- LiScB2C2 [P-3m1, #164]: r²SCAN magnetic moment per formula unit 0.00 μB
- Co2PtCu4 [P1, #1]: v2-sregTM (remark: another spin order may be lower) total spin moment 3.57 μB/formula unit